DFT results

We ran r²SCAN+U and HSE06 on ZnFeSnF6 (space group C2) and found that its elastic constant (C44) is 24.2 GPa, its elastic constant (C55) is 28.8 GPa, its elastic constant (C66) is 20.5 GPa, its elastic constant (C15) is -11.5 GPa, its elastic constant (C25) is 4.1 GPa and its elastic constant (C35) is -1.8 GPa. When Lu2NiSn6 (space group #65) is calculated with r²SCAN, the elastic constant (C44) is 39.4 GPa, the elastic constant (C55) is 59.6 GPa and the elastic constant (C66) is 44.3 GPa. We ran r²SCAN+rVV10 on CeS2Br2 (space group #12) and found that its elastic constant (C11) is 28.6 GPa, its elastic constant (C12) is 17.0 GPa, its elastic constant (C13) is 4.7 GPa, its elastic constant (C22) is 40.5 GPa, its elastic constant (C23) is 10.4 GPa and its elastic constant (C33) is 20.3 GPa. When Y2O2(CO3) (yttrium oxycarbonate) (space group #63) is calculated with r²SCAN, the elastic constant (C44) is 97.7 GPa, the elastic constant (C55) is 58.0 GPa and the elastic constant (C66) is 36.7 GPa. We ran r²SCAN on AgZn2AlS4 (space group #121) and found that its elastic constant (C11) is 99.5 GPa, its elastic constant (C12) is 62.9 GPa, its elastic constant (C13) is 64.3 GPa, its elastic constant (C33) is 97.1 GPa, its elastic constant (C44) is 38.4 GPa and its elastic constant (C66) is 40.4 GPa. When MnCr2GeSe6 (space group R3) is calculated with r²SCAN, the elastic constant (C15) is 1.5 GPa. When Ca2Ir4AlSi3 (space group P-4m2) is calculated with r²SCAN, the elastic constant (C11) is 241 GPa, the elastic constant (C12) is 115 GPa, the elastic constant (C13) is 128 GPa, the elastic constant (C33) is 226 GPa, the elastic constant (C44) is 56.0 GPa and the elastic constant (C66) is 86.1 GPa. When Mg3Ni (space group P42/mnm) is calculated with r²SCAN, the elastic constant (C11) is 82.8 GPa, the elastic constant (C12) is 42.4 GPa, the elastic constant (C13) is 47.5 GPa, the elastic constant (C33) is 62.1 GPa, the elastic constant (C44) is 35.5 GPa and the elastic constant (C66) is 27.0 GPa.